At the r²SCAN+rVV10 level, amorphous Hf73Lu27 oxide (remark: a learned potential made the glass; this method failed its lab check; its conductivities tend to be low) shows a vibrational thermal conductivity at 100 K in the Allen–Feldman model of 0.404 W/mK, a vibrational thermal conductivity at 150 K in the Allen–Feldman model of 0.548 W/mK, a vibrational thermal conductivity at 200 K in the Allen–Feldman model of 0.656 W/mK, a vibrational thermal conductivity at 250 K in the Allen–Feldman model of 0.735 W/mK, a vibrational thermal conductivity at 400 K in the Allen–Feldman model of 0.862 W/mK and a vibrational thermal conductivity at 500 K in the Allen–Feldman model of 0.901 W/mK. At the PET-OMAD-S (machine-learned potential) level, Ta2TiSi2C5 (P3m1) shows a lowest ω_opt(Γ) (< 0 if imaginary) of 61.57 1/cm. According to r2SCAN, Ti2WSi3C6 (P3m1) has a calculated E_g of 0.00 eV. According to r2SCAN, Y3Pd3Al8 (C2/m) has an average volume per atom of 18.4 Å³ per atom. According to r2SCAN, PbCuAsO4 (P-1) (at T = 600 K) has a 50% thermal conductivity accumulation frequency of 31 1/cm and a 90% thermal conductivity accumulation frequency of 202 1/cm. At the r2SCAN level, Mg2Bi (P-3m1) shows an average volume per atom of 31.8 Å³ per atom. At the r2SCAN level, YWMnSi2 (I-4m2) shows a J_s of 0.35 T and a spin polarization P at the Fermi energy of 8 %. At the r2SCAN level, Ag2Au3Sn2 (P-1) shows an ε″ (interband, 3 eV) of 11 and an ε″ (interband, 5 eV) of 4.7. According to G0W0 from r²SCAN, BaSnAs2 (C2/c) (start: r²SCAN) has a smallest direct energy gap from single-shot GW with r²SCAN orbitals and eigenvalues of 1.43 eV and a minimum direct gap minus fundamental gap from G0W0 on top of r2SCAN of 0.00 eV. According to r2SCAN, Pt12Zn3Ga (P4/mmm) has a colour parameter L* of 85, a CIELAB red-green coordinate a* of -5, a color parameter b* of 2 and a C* of 5. At the r²SCAN+U level, Ce3O4Br (Cmcm) shows a net magnetic moment μ of 0.38 Bohr magnetons per atom. According to r²SCAN+U, CaCeInCl6 (P-31c) has a d_NN(Ca–Cl) of 2.74 angstrom, a d_NN(Ce–Cl) of 2.78 angstrom and a d_NN(In–Cl) of 3.21 angstrom. According to r2SCAN, Ba2PdZn4Ga3 (P-4m2) has a volume-normalized absorption cross section of a small nanosphere in water (400–700 nm) of 19 μm²/μm³ and a volume-normalized absorption cross section of a small nanosphere in water (700–1350 nm) of 5.8 μm²/μm³. At the HSE06 + SOC level, Ge2SeS (Pmc21) shows a 900 K thermoelectric power (TEP) without doping of -362 uV/K. At the r2SCAN level, MgCdPu2O8 (Cmmm) shows an electron mass parallel to the c-axis of 1.7 mₑ. According to PET-OMat-S (machine-learned potential), ScNi2P2 (I4/mmm) has a lowest ω_opt(Γ) (< 0 if imaginary) of 130.0 1/cm.